Computed values

formula & symmetry & functional & result \\
\hline
tetragonal MgRhTiZn & #99 & r2SCAN & unit cell volume 62.92 Å³; number of atoms in the cell 4 \\
tetragonal BiPd5Sn & #123 & r2SCAN & volume of the conventional unit cell (Z = 1) 126.1 Å³ \\